DFT results

* SrCoO2 in I-42d: r2SCAN meta-GGA maximum local magnetic moment 2.35 μB, volume magnetization μ0M 0.00 T, FM stabilisation energy against the most favourable competing order -12.8 meV per magnetic atom
* CrHfS3 in Pna21: r2SCAN meta-GGA maximum local magnetic moment 3.35 μB, volume magnetization μ0M 0.00 T, FM stabilisation energy against the most favourable competing order -14 meV per magnetic atom
* orthorhombic MnCs2O3 in No. 63: r²SCAN+U (remark: the magnetic order is undecided) maximum local magnetic moment 2.50 μB, volume magnetization μ0M 0.26 T, FM stabilisation energy against the most favourable competing order 0.0 meV per magnetic atom
* monoclinic Np2CsSe6 in No. 12: r²SCAN+rVV10 maximum local magnetic moment 3.44 μB, volume magnetization μ0M 0.29 T, absolute value of the spin polarization at EF 100 %
* monoclinic HfCrScO5 in No. 9: DFT (PBE) maximum local magnetic moment 2.36 μB, volume magnetization μ0M 0.00 T, FM stabilisation energy against the most favourable competing order -1 meV per magnetic atom
* trigonal Mn3Li2F12 in No. 149: r²SCAN+U (remark: the magnetic order is undecided) maximum local magnetic moment 4.11 μB, volume magnetization μ0M 0.70 T, FM stabilisation energy against the most favourable competing order 0.0 meV per magnetic atom
* rhombohedral RuTiMn2O6 in No. 146: r²SCAN+U maximum local magnetic moment 4.04 μB, volume magnetization μ0M 0.85 T, FM stabilisation energy against the most favourable competing order 23.8 meV per magnetic atom
* monoclinic Co2NiNaO6 in No. 12: r²SCAN+U maximum local magnetic moment 0.96 μB, volume magnetization μ0M 0.00 T, FM stabilisation energy against the most favourable competing order -27 meV per magnetic atom
* cubic triiron aluminide in No. 225: r2SCAN meta-GGA maximum local magnetic moment 2.64 μB, volume magnetization μ0M 1.79 T, absolute value of the spin polarization at EF 71 %, FM stabilisation energy against the most favourable competing order 121 meV per magnetic atom [expt.: ordered moment = 1.46 μB (D03, for Fe, Fe1 site), saturation magnetisation = 1.1 T (293 K)]
* Tc(SeO3)2 in Pa-3: r2SCAN meta-GGA maximum local magnetic moment 1.69 μB, volume magnetization μ0M 0.00 T, FM stabilisation energy against the most favourable competing order -25 meV per magnetic atom
* orthorhombic ZrCrOF5 in No. 63: DFT (PBE) maximum local magnetic moment 1.86 μB, volume magnetization μ0M 0.00 T, FM stabilisation energy against the most favourable competing order -173 meV per magnetic atom
* orthorhombic ReZnMg2N4 in No. 31: r2SCAN meta-GGA maximum local magnetic moment 0.33 μB, volume magnetization μ0M 0.00 T, FM stabilisation energy against the most favourable competing order -3.7 meV per magnetic atom
* monoclinic PtCs4O4 in No. 12: r²SCAN+rVV10 maximum local magnetic moment 0.65 μB, volume magnetization μ0M 0.00 T, FM stabilisation energy against the most favourable competing order -5 meV per magnetic atom
* hexagonal Pt6GdNaB2 in No. 191: r2SCAN meta-GGA maximum local magnetic moment 7.03 μB, volume magnetization μ0M 0.00 T, absolute value of the spin polarization at EF 0.0 %, FM stabilisation energy against the most favourable competing order -3 meV per magnetic atom
* tetragonal MoEu2O6 in No. 121: r2SCAN meta-GGA (remark: the magnetic order is undecided) maximum local magnetic moment 5.96 μB, volume magnetization μ0M 1.04 T, FM stabilisation energy against the most favourable competing order 0.0 meV per magnetic atom
* UNI in P4/nmm: DFT (PBE) maximum local magnetic moment 1.57 μB, volume magnetization μ0M 0.29 T, absolute value of the spin polarization at EF 100 %, FM stabilisation energy against the most favourable competing order 1 meV per magnetic atom